Computed values

trigonal Sr3Ga3SbSi2O14 (#150), N atom occupying an O lattice site, Wyckoff site 6g, x = 0.09, y = 0.22, z = 0.77 | r2SCAN with HSE06 band edges | emission width at 300 K (electron capture at charge 0) 0.73 eV
Y6MoO12 (R-3), interstitial H | HSE06 hybrid DFT (remark: further charges may be stable) | emission width at 300 K (hole capture at charge 0) 0.72 eV